Calculations on NbVMnH (C2/m, monoclinic) (double counting: fixed, bands: pbesol, kelvin: 600) with PBEsol+DMFT at 600 K with a fixed double counting yield a minimum of the magnetic-ion character at the VBM and at the CBM (DMFT, 0 if gapless or if the gap is set by a wide band) of 0.00 % and an electronic heat capacity coefficient by DMFT of 22.4 mJ/(mol K²).
With r2SCAN meta-GGA, we obtain for Ba₈RhPd₃ (C222, orthorhombic) a formation energy relative to the convex hull of 10 meV/atom, a cohesive energy per atom of 3.23 eV per atom, a density of states at the Fermi level of 0.59 per eV per atom, a bare Sommerfeld coefficient of 16.8 mJ/(mol K²) and a theoretical density of 4.66 g cm⁻³.